Be2PN3 (Cmc21) | r²SCAN | total (electronic + ionic) dielectric constant 8.7
Co2 Mn3 Ni1 O24 P6 (P1) | r2SCAN+U | EFG tensor eigenvalue Vzz for Ni 0.56 ×10²¹ V/m² | Ni-site field-gradient asymmetry parameter 0.08 | magnitude of the Ni quadrupole coupling constant 2.18 MHz | highest NQR transition frequency for Ni 1.09 MHz
C1 Ga1 Zr2 (R3m) | r²SCAN | free-carrier plasma frequency 3.90 eV | vF,rms 5.95 ×10⁵ m/s | λ × ρ0 20.0 ×10⁻¹⁶ Ω m² | smallest intraband plasma frequency 1.75 eV | largest intraband plasma frequency 4.62 eV | ρλ product along the best axis 14.6 ×10⁻¹⁶ Ω m²
Ag2 Hg1 Se3 Si1 Te1 (Pmn21) | r2SCANh+SOC | formation energy referenced to the Pmn21 phases of Ag2HgSiTe4 and Ag2HgSiSe4 15.43 meV per atom
Ag2Ga2Te3S (C2), (11-1) surface, ending in GaTe over Te and, on the other side, ending in S over Ga | r2SCAN+rVV10 | surface energy γ̄ (mean of top and bottom surfaces) 0.43 J m-2 | mean tensile surface stress averaged over in-plane directions 0.7 N/m
Cu2 Ni1 Zn3 (P-3m1), Pt_Cu center (site 3 of 3), substitution level 1/12 | MS-B86bl | D(E) averaged from about 0.4 eV below to about 0.4 eV above EF 0.356 states/eV per atom
Ca3 Cu4 Ti3 (P63/m) | r²SCAN (remark: the magnetic order is undecided) | maximum local magnetic moment 0.81 μ_B | saturation magnetic polarisation Js 0.00 T | absolute DOS spin polarization at EF 0.00 % | ferromagnetic stabilization energy relative to the lowest competing magnetic order -2 meV per magnetic atom
Ca2 Ge7 O16 (P-4b2), Vac_Ge center, Wyckoff 2d, x = 0, y = 0.5, z = 0.5 | r2SCAN with HSE06 band edges (remark: further charges may be stable) | no-phonon line energy for electron trapping by the defect in charge state +1 3.47 eV | reorganisation energy λ for electron capture by a centre of charge +1 1.02 eV | average phonon energy for electron capture in charge state +1 96 meV | Huang–Rhys factor (lower bound) for electron capture in the +1 charge state 10.7 | classical NMP barrier (e⁻ capture, initial charge state +1) 1.47 eV | PL band maximum ħω_max for radiative capture of a CBM electron in charge state +1 2.45 eV
KRu4O8 (I4/m) | r²SCAN | G-modulus 53 GPa
Ba1 O9 Ti4 (Pmmn), H_i center | HSE06 | full width at half maximum of the emission band at 300 K for hole capture at charge 0 0.72 eV
Ba1 Pd5 (P6/mmm), (10-11) surface plane, terminated by Pd over Pd and Pd | r²SCAN | WF 4.39 eV
Dy4Co3Ga16 (P4/mmm) | r²SCAN | interband ε2 at 0.5 eV 33 | interband ε2 at 0.75 eV 31 | interband ε2 at 1 eV 42 | interband ε2 at 1.25 eV 37 | interband ε2 at 1.5 eV 37 | interband ε2 at 2 eV 30
Br3 K5 O2 Rb2 (I4/mmm) | r2SCAN+rVV10 | E above hull 0.0 meV per atom | cohesive energy 2.97 eV per atom | ρ_calc 2.93 g/cm3
P6/mmm tantalum diboride (0001) on top of P63/mmc molybdenum disulfide (0001) | r2SCAN+rVV10 (remark: this method failed a lab check: work of separation) | work per unit area to separate the interface into two free surfaces 2.35 J m-2
Al2 As4 Sr3 (C2/c), Vac_As (q = 0) center, 8f position, fractional coordinates 0.16, 0.08, 0.57, arsenic-rich environment | r2SCAN+rVV10 | unrelaxed defect formation energy 3.79 eV | change in net magnetic moment 1 μ_B
TiAs2O7 (C2/c), Ho on Ti's site | r2SCAN with HSE06 band edges (remark: further charges may be stable) | no-phonon line energy for electron trapping by the defect in charge state 0 3.42 eV | reorganisation energy λ for electron capture by a centre of charge 0 1.51 eV | average phonon energy for electron capture in charge state 0 52 meV | Huang–Rhys factor (lower bound) for electron capture in the 0 charge state 28.9 | classical NMP barrier (e⁻ capture, initial charge state 0) 0.61 eV | PL band maximum ħω_max for radiative capture of a CBM electron in charge state 0 1.91 eV